Calculated properties

Compound & Space group & System & Functional & Remark & Result \\
\hline
ZrSnS₃ & Pnma & 300 K & r²SCAN+rVV10 & - & median heat-carrier MFP 14 nm; median group velocity vg of the heat carriers 1.8 km s⁻¹; median heat-carrier lifetime 7.6 ps \\
Cd₂Si₂AsP₃ & C2 & - & r2SCAN & signs depend on the cell's orientation & e34 0.08 C/m²; e36 0.13 C/m² \\
Ba₂Mg₅Ag₄ & Fmmm & - & r2SCAN & - & optical dielectric constant (real part, 633 nm) -12; optical dielectric constant (imaginary part, 633 nm) 12 \\
Al₂O₃/crystalline NbZr interface, with 7 O/nm² at the interface & - & - & r²SCAN with HSE06 band edges & a learned potential made the glass; doubtful & Schottky barrier to the valence band 5.127 eV \\